Computed values

When antifluorite Rb2S (Fm-3m) is calculated with r2SCAN+rVV10, the unit cell volume is 457.8 Å³, the number of formula units Z is 4 and the volume per atom is 38.15 Å³. We ran rVV10 on monoclinic H2Pb2Se2BrCl (Cm, monoclinic) and found that its volume of the conventional unit cell (16 atoms) is 408.7 Å³. When tetragonal CdHgZn2Te4 (I-4, tetragonal) is calculated with DFT (PBEsol), the unit-cell volume is 495.3 Å³, the number of formula units Z is 2 and the volume per atom is 30.95 Å³. We ran DFT (r2SCAN) on trigonal Ta2MoAl8Ni (P3m1, trigonal) and found that its cell volume V is 178.5 Å³ and its number of formula units Z is 1. We ran SevenNet-l3i5 (machine-learned potential) on K4BeAs2 (R-3m) and found that its conventional cell volume (hexagonal axes, Z = 3) is 747.7 Å³. When layered hexagonal MgMoN2 is calculated with r2SCANh, the conventional cell volume is 76.40 Å³, the number of atoms in the cell is 8 and the volume per atom is 9.550 Å³. When trigonal ZrTiCr4 (P-3m1, trigonal) is calculated with DFT (PBE), the unit cell volume is 171.6 Å³, the number of formula units Z is 2 and the volume per atom is 14.30 Å³. We ran DFT (r2SCAN) on monoclinic TiNb2Ni4Pt3 (Cm, monoclinic) and found that its conventional cell volume (Z = 2) is 277.2 Å³ and its volume per atom is 13.86 Å³.